Calculated properties

1. VRaF6 in C2/m, monoclinic: r2SCAN+U electric field gradient Vzz at Ra 9.26 ×10²¹ V/m², EFG asymmetry parameter η at the Ra site 0.79, electric field gradient Vzz at V 11.7 ×10²¹ V/m², EFG asymmetry parameter η at the V site 0.38, modulus of the vanadium nuclear quadrupole coupling e²Qq/h 14.7 MHz, maximum vanadium nuclear quadrupole resonance (NQR) frequency 3.10 MHz
2. Ga4MnMgSe8(102) surface in P-4, tetragonal, MgGa2Se3-terminated, with Se beneath, from the bulk band edges: HSE06 CBM depth below vacuum 3.75 eV
3. Mg3VO4 in P2/c: r2SCAN + SOC orbital moment μL of V for b-axis magnetisation -0.022 μ_B
4. Hf3PtC2 in P63/mmc, (20-21) surface: r²SCAN surface energy γ 2.07 J m-2
5. NiY2Si3 in Fmmm, orthorhombic: r²SCAN reflectivity at 450 nm 43 %, reflectivity at 550 nm 44 %, reflectivity at 633 nm 51 %, reflectivity at 650 nm 51 %
6. SnCu2BeTe4 in I-4, tetragonal: PBEsol atomic volume 26.4 Å3/atom
7. LaPt2Ga in Pnma: r²SCAN number of electrons in occupied 4s states per Ga atom 1.2, EF-referenced center of mass of the occupied Ga 4s partial DOS -7.10 eV, number of electrons in occupied 4p states per Ga atom 2.1, EF-referenced center of mass of the occupied Ga 4p partial DOS -3.69 eV
8. high-temperature clinoenstatite (MgSiO3) in C2/c, monoclinic, silicon-on-magnesium antisite defect (Si_Mg), site 4e at 0 0.1 0.25: DD-RSH-CAM (remark: further charges may be stable) (2+/+) thermodynamic transition level above the valence band edge 5.98 eV, (2+/+) thermodynamic transition level below the conduction band edge 3.10 eV, (+/0) thermodynamic transition level above the valence band edge 6.25 eV, (+/0) thermodynamic transition level below the conduction band edge 2.83 eV